First-principles data

When CsI4Na2Rb (space group P2/m, No. 10) is calculated with r2SCAN+rVV10, the electron effective mass m* is 0.33 m_e.

We ran r2SCAN meta-GGA on TiVMoGa (space group F-43m) and found that its ε_2 at 0.5 eV excluding the intraband (Drude) term is 37, its ε_2 at 0.75 eV excluding the intraband (Drude) term is 50, its ε_2 at 1 eV excluding the intraband (Drude) term is 46, its ε_2 at 1.25 eV excluding the intraband (Drude) term is 33, its ε_2 at 1.5 eV excluding the intraband (Drude) term is 34 and its ε_2 at 2 eV excluding the intraband (Drude) term is 26.

When Be2GeO7Sm2 (space group P-421m, No. 113) is calculated with HSE06 hybrid DFT (remark: 4f levels left out), the calculated minimum direct band gap is 6.37 eV and the calculated band gap with SOC is 6.34 eV.

We ran r2SCAN meta-GGA on GaO6SbZr (space group P42nm, No. 102) and found that its Fröhlich coupling constant α for electrons is 1.60, its polaron binding energy for electrons is 124 meV, its polaron effective mass m*_p (electron) is 0.59 m_e, its Fröhlich α (holes) is 3.23, its E_bind of the hole polaron is 256 meV and its polaron mass for holes is 3.5 m_e.

When CoSn4 (space group P3121, No. 152) is calculated with r2SCAN meta-GGA, the d_NN(Co–Sn) is 2.65 Å.

When Ag3AlIn (space group P21/c, No. 14) is calculated with r2SCAN meta-GGA, the per-atom electron population of the occupied Al(3p) states is 2.5 and the occupied Al 3p band center relative to the Fermi level is -3.69 eV.

When AlIrTaTi (space group F-43m, No. 216) is calculated with HSE06 hybrid DFT (remark: not the ground state), the bulk elastic modulus is 204 GPa.

When ZrNb4Co (space group P4/mmm) is calculated with r2SCAN+rVV10, the E_f is 0.12 eV per atom.